We ran r²SCAN on Fe–Ta–B glass (71 at.% Fe, 8 at.% Ta and 21 at.% B) (remark: a learned potential made the glass; this method failed its lab check) and found that its vibrational thermal conductivity at 300 K is 0.69 W/(m K).